Simulation summary

Cu₂MgO₄ in #88, element: Mg
functional: r²SCAN+U, harmonic, at constant volume
r2SCAN+U harmonic constant-volume heat capacity at 298 K: 129.5 J/(mol K)